Calculated properties

r2SCAN+U+rVV10 run on manganese tin fluoride MnSnF4 (No. 109) finished: total magnetic moment = 0.00 μB/formula unit
DFT-r2SCAN run on lithium magnesium iridium silicide Li2MgIrSi (No. 160) finished: magnetic moment = 0.00 μB/formula unit
rev-vdW-DF2 run on 1T-TaS2 (P-3m1) finished: total spin moment per formula unit = 0.00 μB
r2SCAN+rVV10 run on ZnPdSb2F16 (No. 2) finished: total magnetic moment per formula unit = 0.00 μB